Calculated properties

| compound | space group | system | functional | result |
|---|---|---|---|---|
| ordered RhSb0.25As0.75 | Pm, No. 6 | 121Sb nuclear gamma resonance (NGR) spectrum | r2SCAN | Sb isomer shift δ (vs. InSb) 1.08 mm/s; electric quadrupole interaction parameter eQV_zz for antimony 6.09 mm/s; Sb-site Vzz -13.9 ×10²¹ V/m²; η of the EFG at Sb 0.67 |
| YbPdSb | F-43m | 121Sb Mössbauer spectrum | r2SCAN | Sb isomer shift δ (vs. InSb) 1.44 mm/s; electric quadrupole interaction parameter eQV_zz for antimony 0.00 mm/s |